Within r2SCAN, Li₄SrCu₃F₁₂ (Im3̄, cubic) is found to have a magnitude of the VBM offset between spin channels of 0.24 eV.